When CoMoCl₅ in C2/m, monoclinic is calculated with r2SCAN+U, the largest atomic moment is 2.65 μB, the magnetisation is 0.00 T and the lead of parallel spins over the best other order is -8 meV per magnetic atom.
We ran r2SCAN+rVV10 on EuTe in F-43m and found that its largest atomic moment is 6.91 μB, its magnetisation is 0.84 T and its lead of parallel spins over the best other order is 3 meV per magnetic atom. As measured, EuTe (NaCl type, Fm-3m) has an ordered moment of 6.94 μB (for Eu, extrapolated to 0 K).
We ran r2SCAN+rVV10 on LiCrSn₂Se₆ in C2/m, monoclinic and found that its largest atomic moment is 2.86 μB, its magnetisation is 0.00 T and its lead of parallel spins over the best other order is -33 meV per magnetic atom.
When CdCl2-type CoCl2 in R-3m is calculated with r2SCAN+rVV10, the largest atomic moment is 2.60 μB, the magnetisation is 0.00 T and the lead of parallel spins over the best other order is -2 meV per magnetic atom. Measurements on CoCl2 (R-3m) find an ordered moment of 3.1 μB (rhombohedral, for Co, neutron diffraction).
When ZrMnPd₂ in Fm3̄m, cubic is calculated with DFT (r2SCAN), the largest atomic moment is 4.28 μB, the magnetisation is 0.80 T, the size of the spin polarisation at Fermi level is 5 % and the lead of parallel spins over the best other order is 5 meV per magnetic atom.
When V₂Tc₂O₉ in C2/m, monoclinic is calculated with r2SCAN+U, the largest atomic moment is 1.05 μB, the magnetisation is 0.00 T and the lead of parallel spins over the best other order is -212 meV per magnetic atom.
When VCrH4 in P4/mmm is calculated with DFT (r2SCAN), the largest atomic moment is 2.15 μB, the magnetisation is 0.00 T and the size of the spin polarisation at Fermi level is 0.0 %.
We ran r2SCAN+U on Li₃FePdO₅ in C2/m, monoclinic and found that its largest atomic moment is 3.99 μB, its magnetisation is 0.00 T and its lead of parallel spins over the best other order is -1 meV per magnetic atom.
When LiCa₂Ir₃ in P6₃/mmc, hexagonal is calculated with DFT (r2SCAN) (remark: the magnetic order is undecided), the largest atomic moment is 0.49 μB, the magnetisation is 0.14 T, the size of the spin polarisation at Fermi level is 31 % and the lead of parallel spins over the best other order is 1.5 meV per magnetic atom.
We ran DFT (r2SCAN) on BaAuRuO₅ in Imma, orthorhombic and found that its largest atomic moment is 1.47 μB, its magnetisation is 0.00 T and its lead of parallel spins over the best other order is -29 meV per magnetic atom.
We ran DFT (r2SCAN) on Sr₂Mn₃NiAs₄ in C2/m, monoclinic and found that its largest atomic moment is 3.93 μB, its magnetisation is 0.00 T, its size of the spin polarisation at Fermi level is 0.0 % and its lead of parallel spins over the best other order is -163 meV per magnetic atom.
When RbFeN in P4/nmm, tetragonal is calculated with r2SCAN+rVV10, the largest atomic moment is 2.71 μB, the magnetisation is 0.00 T, the size of the spin polarisation at Fermi level is 0.0 % and the lead of parallel spins over the best other order is -340 meV per magnetic atom.